{"formula": "Y4Co3TiO14", "sg": "R-3m", "xc": "r²SCAN+U", "rigidity modulus [GPa]": 106, "elastic modulus (E) [GPa]": 271}
{"formula": "Zr2Pd9In", "sg": "P4/mmm", "xc": "DFT-r2SCAN", "rigidity modulus [GPa]": 77.9, "elastic modulus (E) [GPa]": 204, "Poisson's ratio ν": 0.31, "ρ_calc [g/cm³]": 10.9, "bulk modulus under hydrostatic loading [GPa]": 175, "AU": 0.27}
{"formula": "Li4WO5 (lithium tungsten oxide)", "sg": "P-1", "xc": "DFT-r2SCAN", "rigidity modulus [GPa]": 61.6, "elastic modulus (E) [GPa]": 152, "Poisson's ratio ν": 0.23, "ρ_calc [g/cm³]": 5.48, "bulk modulus under hydrostatic loading [GPa]": 92.4, "AU": 1.9}
{"formula": "LiPdIn2", "sg": "Fm-3m", "xc": "DFT-r2SCAN", "rigidity modulus [GPa]": 32, "elastic modulus (E) [GPa]": 85}
{"formula": "Fe2P2O7", "sg": "P2_1/c", "xc": "r²SCAN+U", "rigidity modulus [GPa]": 53, "elastic modulus (E) [GPa]": 136}
{"formula": "Ca3Co4P4", "sg": "I-43m", "xc": "DFT-r2SCAN", "rigidity modulus [GPa]": 74.9, "elastic modulus (E) [GPa]": 187, "Poisson's ratio ν": 0.25, "ρ_calc [g/cm³]": 4.71, "bulk modulus under hydrostatic loading [GPa]": 124, "AU": 0.06}
{"formula": "ZrO(O2)", "sg": "P21/m", "xc": "DFT-r2SCAN", "rigidity modulus [GPa]": 43, "elastic modulus (E) [GPa]": 105}
{"formula": "BiGe4Te5", "sg": "Immm", "xc": "r²SCAN+rVV10", "rigidity modulus [GPa]": 15.0, "elastic modulus (E) [GPa]": 40.9, "Poisson's ratio ν": 0.37, "ρ_calc [g/cm³]": 6.86, "bulk modulus under hydrostatic loading [GPa]": 51.3, "AU": 32}